compound & symmetry & theory & result \\
\hline
BaLa2AlO4N & I4/mcm & DFT-r2SCAN & cell volume V 553.0 Å³; number of atoms in the cell 36 \\
gold zinc antimonide (Au5ZnSb) & P4/mmm & PET-MAD-S 1.6 (machine-learned potential) & unit cell volume 135.7 Å³; number of atoms in the cell 7 \\
NiPd2Sn4 intermetallic & P1 & DFT-PBEsol & volume of the unit cell (Z = 1) 135.3 Å³; volume per atom 19.34 Å³ \\
potassium lanthanum tin selenide (KLaSnSe4) & P21 & DFT-r2SCAN & conventional cell volume 453.2 Å³; number of atoms in the cell 14; volume per atom 32.37 Å³ \\